Calculated properties

With r2SCAN, we obtain for Au4Si in C2221, No. 20 an E_hull of 0.0 meV/atom, a cohesive energy of 3.69 eV/atom, a density of states at the Fermi level of 0.10 per eV per atom, a bare Sommerfeld coefficient of 1.15 mJ/(mol K²), a crystal density of 14.77 g/cm³ and a formation energy with SOC of -0.023 eV/atom. With r2SCAN, we obtain for Ca3Au2Al9 in Immm, No. 71 an E_hull of 66 meV/atom, a cohesive energy of 3.65 eV/atom, a density of states at the Fermi level of 0.34 per eV per atom, a bare Sommerfeld coefficient of 11.2 mJ/(mol K²), a crystal density of 4.52 g/cm³ and a formation energy with SOC of -0.416 eV/atom. With PBEsol+DMFT, we obtain for MoAs2 in P63/mmc, No. 194 a Sommerfeld constant of 1.227 mJ/(mol K²). With r2SCAN, we obtain for Ti8Nb2Ir in C2/m, No. 12 an E_hull of 22 meV/atom, a cohesive energy of 5.42 eV/atom, a density of states at the Fermi level of 1.04 per eV per atom, a bare Sommerfeld coefficient of 27.0 mJ/(mol K²), a crystal density of 6.81 g/cm³ and a formation energy with SOC of -0.201 eV/atom. Calculations on NiPd2Sn in P4/mmm, No. 123 with r2SCAN yield an average linear thermal expansion coefficient at 300 K of 13.21 ×10⁻⁶ K⁻¹, a Gruneisen gamma at 300 K of 2.552, a CP(T = 300 K) of 99.80 J/(mol K) and an entropy at 298.15 K of 148.36 J/(mol K). In the lab, SiO2 (C2/c) shows a heat capacity of 10.75 cal/(mol K) (coesite, 298 K). With r2SCAN, we obtain for coesite (SiO2) in C2/c an isochoric heat capacity CV at T = 50 K of 4.8 J/(mol K), an isochoric heat capacity CV at T = 100 K of 15.0 J/(mol K), an isochoric heat capacity CV at T = 200 K of 32.4 J/(mol K), an isochoric heat capacity CV at T = 298 K of 44.1 J/(mol K), an isochoric heat capacity CV at T = 600 K of 62.1 J/(mol K) and an isochoric heat capacity CV at T = 1000 K of 69.6 J/(mol K). Calculations on Ba4Ga3Si in Pmm2 with r2SCAN yield an E_hull of 35 meV/atom, a cohesive energy of 3.14 eV/atom, a density of states at the Fermi level of 0.40 per eV per atom, a bare Sommerfeld coefficient of 7.60 mJ/(mol K²) and a crystal density of 4.69 g/cm³. Calculations on Sc6Co2NiPt3 in I4mm with PBEsol+DMFT yield a Sommerfeld constant of 29.39 mJ/(mol K²). With r2SCAN, we obtain for La2Mn2Zn15 in R-3m, No. 166 an E_hull of 10 meV/atom, a cohesive energy of 2.19 eV/atom, a density of states at the Fermi level of 0.27 per eV per atom, a bare Sommerfeld coefficient of 12.2 mJ/(mol K²) and a crystal density of 7.28 g/cm³. With PBEsol+DMFT at 600 K with a fixed double counting, we obtain for NbMn6Al6Si8 in I4mm, No. 107 a spectral weight on magnetic ions normalised to the total at the poorer edge of the DMFT energy gap, assigned 0 if there is no gap or a broad band sets it of 0.00 % and an electronic heat capacity coefficient by DMFT of 32 mJ/(mol K²). Calculations on Ca3Ni2Sn3 in Cmcm, No. 63 with r2SCAN yield an E_hull of 8 meV/atom, a cohesive energy of 3.72 eV/atom, a density of states at the Fermi level of 0.68 per eV per atom, a bare Sommerfeld coefficient of 12.80 mJ/(mol K²), a crystal density of 5.30 g/cm³ and a formation energy with SOC of -0.557 eV/atom. Calculations on Cu2WO5 in C2/m, No. 12 with r2SCAN yield an isochoric heat capacity CV at T = 50 K of 36.0 J/(mol K), an isochoric heat capacity CV at T = 100 K of 77.6 J/(mol K), an isochoric heat capacity CV at T = 200 K of 127.2 J/(mol K), an isochoric heat capacity CV at T = 298 K of 153.6 J/(mol K), an isochoric heat capacity CV at T = 600 K of 183.2 J/(mol K) and an isochoric heat capacity CV at T = 1000 K of 193.6 J/(mol K).